| Compound | Space group | Theory | Cell volume (8 atoms) [Å³] |
|---|---|---|---|
| Al4PAs3 | P-4m2, tetragonal | r²SCAN-L | 177.3 |